Simulation summary

r²SCAN predicts that rhombohedral Y4Zn2GaAl (R-3m, rhombohedral) has an absorption of a small sphere in water (400 to 700 nm) of 13 μm²/μm³ and an absorption of a small sphere in water (700 to 1350 nm) of 3.5 μm²/μm³.
r²SCAN gives Ca2Rh5Si4 (Fmmm) an absorption of a small sphere in water (400 to 700 nm) of 22 μm²/μm³ and an absorption of a small sphere in water (700 to 1350 nm) of 5.7 μm²/μm³.
r²SCAN gives rhombohedral Sr2YMg9 (R-3m, rhombohedral) an absorption of a small sphere in water (400 to 700 nm) of 20 μm²/μm³ and an absorption of a small sphere in water (700 to 1350 nm) of 5.1 μm²/μm³.
r²SCAN gives orthorhombic Ni2Cu3Ga (Cmcm, orthorhombic) an absorption of a small sphere in water (400 to 700 nm) of 19 μm²/μm³ and an absorption of a small sphere in water (700 to 1350 nm) of 4.4 μm²/μm³.
r²SCAN gives monoclinic Sc2WRuC3 (Cm, monoclinic) an absorption of a small sphere in water (400 to 700 nm) of 16 μm²/μm³ and an absorption of a small sphere in water (700 to 1350 nm) of 5.5 μm²/μm³.
r²SCAN predicts that rhombohedral Mn3Fe2 (R-3m, rhombohedral) has an absorption of a small sphere in water (400 to 700 nm) of 18 μm²/μm³ and an absorption of a small sphere in water (700 to 1350 nm) of 4.9 μm²/μm³.
r²SCAN gives cubic YMgPdCu (F-43m, cubic) an absorption of a small sphere in water (400 to 700 nm) of 38 μm²/μm³ and an absorption of a small sphere in water (700 to 1350 nm) of 2.7 μm²/μm³.
r²SCAN gives cubic Sr2Ir2O7 (Fd-3m, cubic) an absorption of a small sphere in water (400 to 700 nm) of 12 μm²/μm³ and an absorption of a small sphere in water (700 to 1350 nm) of 32 μm²/μm³.
r²SCAN predicts that orthorhombic Sc3ZrCo2 (Pmc21, orthorhombic) has an absorption of a small sphere in water (400 to 700 nm) of 12 μm²/μm³ and an absorption of a small sphere in water (700 to 1350 nm) of 5.4 μm²/μm³.
r²SCAN predicts that orthorhombic NbPdPt (Imm2, orthorhombic) has an absorption of a small sphere in water (400 to 700 nm) of 10 μm²/μm³ and an absorption of a small sphere in water (700 to 1350 nm) of 4.3 μm²/μm³.
r²SCAN predicts that orthorhombic Ag2CuS2 (Immm, orthorhombic) has an absorption of a small sphere in water (400 to 700 nm) of 16 μm²/μm³ and an absorption of a small sphere in water (700 to 1350 nm) of 11 μm²/μm³.
r²SCAN predicts that orthorhombic BaSrCu2As4 (Amm2, orthorhombic) has an absorption of a small sphere in water (400 to 700 nm) of 20 μm²/μm³ and an absorption of a small sphere in water (700 to 1350 nm) of 6.8 μm²/μm³.